At the DFT-PBEsol level, As3Ga3In2Sb2 (space group Cm) (remark: without LO-TO splitting) shows an ω_max(Γ) of 247 1/cm.

According to DFT-PBEsol, MnSiAl (space group P42/mmc) has a B0 of 146 GPa.

At the r2SCAN+U+rVV10 level, Mn(OH)Br (space group P63mc) shows a calculated VBM–CBM gap of 2.8 eV.

According to rVV10, Ge2H4O2SSe (space group Pc) (at 2 GPa) has an atomic volume of 14 Å^3/atom.

According to DFT-HSE06, C on N's site next to a vacancy of N in Si2N2O (space group Cmc21) (remark: C_N–v_N(0) can rearrange into a lower defect; C_N–v_N can rearrange into a lower defect) has a charge-state transition level (0/1−) referenced to the VBM of 3.89 eV and a charge-state transition level (0/1−) under the CBM of 2.71 eV.

According to r2SCAN+rVV10, C18H18Cl2N2 (space group P2_1/c) has an electron density-of-states effective mass of 7.1 m_0, an effective density of states at the conduction band edge at room temperature of 4.7e+20 cm⁻³, a spacing of the two lowest CBs of 0.00 eV, an effective mass (holes) of 5.9 m_0, a hole DOS effective mass of 6.1 m_0 and an effective density of states in the valence band at room temperature of 3.8e+20 cm⁻³.

According to DFT-r2SCAN, the GaAs(001)/α-FeSi2 interface has an interface energy per unit area of 2.04 J m-2.

At the r2SCAN+rVV10 level, Ba4As2O(001) on MgS(100), fit 2 shows an ideal work of separation of 0.482 J m-2, a minimum distance across the interface d_min of 2.68 Å and an interfacial dipole energy of -0.902 eV.